First-principles data

Stillinger-Weber (force field) gives cadmium selenide (P3121) (remark: doubtful) a volume of the unit cell (Z = 3) of 160.0 Å³.
PET-OMAD-S (machine-learned potential) predicts that Mg3Zn4Si2 (P-62m) has a volume of the unit cell of 148.1 Å³, a number of atoms in the cell of 9 and a volume per atom of 16.45 Å³.
PET-OMat-S (machine-learned potential) gives InVO3 (Pnma) a volume of the unit cell (Z = 4) of 228.2 Å³ and a volume per atom of 11.41 Å³.
DFT (r2SCAN) gives LaMg8Ni4 (I4/mmm) a volume of the unit cell (26 atoms) of 466.2 Å³ and a volume per atom of 17.93 Å³.
DFT (r2SCAN) gives WFeP8 (P-31c) a volume of the unit cell of 287.6 Å³ and a number of formula units Z of 2.
PBE+U predicts that BaSr2CrO5 (I4/mcm) has a volume of the unit cell of 576.7 Å³, a number of atoms in the cell of 36 and a volume per atom of 16.02 Å³.
DFT-PBEsol predicts that BiVSe4 (Cmmm) has a volume of the unit cell of 309.3 Å³ and a number of atoms in the cell of 12.
DFT-PBE predicts that Ta2TiC3 (P-3m1) has a volume of the unit cell (Z = 1) of 65.47 Å³.